Computed values

Compound	Symmetry	Theory	Real part ε1 of the complex permittivity for 633 nm light	ε″(633 nm)
TiPt5Ga	P4/mmm	r2SCAN	16	39
SrIn2Ge	P21/m, #11	r2SCAN	-2.1	25
HfIrPdAl	F-43m, #216	r2SCAN	0.54	13
Zr8Bi	I4/mmm	r2SCAN	-3.1	24
CaMgIn6	P4/mmm, #123	r2SCAN	-31	15
Sc4PdGe3	Pmm2, #25	r2SCAN	0.86	16
ScHfRhIr	F-43m, #216	r2SCAN	-2.6	9.0
ScPt2Sn	Cmcm, #63	r2SCAN	1.3	17
PdAu2Sn2	C2/c, #15	r2SCAN	-14	25
D022-MgAl3	-	r2SCAN	-47	44
Pd4Cu	I4/mmm, #139	r2SCAN	-14	18
Y2GaSn2	C2/m, #12	r2SCAN	6.1	20
Nb12Al3Sn	Pmmm	r2SCAN	-0.36	28
Pd2AgB	R3m	r2SCAN	-1.4	21
Zr4N	Cmce, #64	r2SCAN	1.0	22
La3Mg3Zn8	Immm, #71	r2SCAN	-8.8	20
CrNi7	Fm-3m, #225	r2SCAN	-12	19
CsAu3Ga2	Pnma	r2SCAN	-2.1	17
MgPtZn	P-62m, #189	r2SCAN	-18	15
LaNiPtGa2	P4/nmm, #129	r2SCAN	-1.7	17
Fe3Pd2Pt	Cmmm, #65	r2SCAN	-7.4	26
LaMg9Rh3	C2/m, #12	r2SCAN	-7.8	15
Y2Pt6GaB	R-3m, #166	r2SCAN	3.6	24
CaY3Fe	Pm-3m, #221	r2SCAN	-5.1	18
CaZrBi	I4/mmm, #139	r²SCAN+rVV10	4.3	7.4
Zr2MnGa	P4/mmm, #123	r2SCAN	-3.6	21
SrLaIn2	P4/mmm, #123	r2SCAN	-6.3	24
Mg2NiGa8	P4/mmm, #123	r2SCAN	-32	30
Y3Pt2AuIn3	P-62m	r2SCAN	6.2	23
SrNiP2	Cmcm, #63	r2SCAN	-0.33	11
ZrTiSb2	P21, #4	r2SCAN	5.8	19
AuZn5	Cm, #8	r2SCAN	-15	38